First-principles data

Calculations on indium aluminum phosphide (In5Al4P9) (I-4m2) (bands: hse06, direction: fastest, kelvin: 300, field: 100, length: 50) with ensemble Monte Carlo (on r2SCAN's valleys corrected by HSE06) yield an electron mobility parallel to the electric field (Monte Carlo) of 270 cm² V⁻¹ s⁻¹.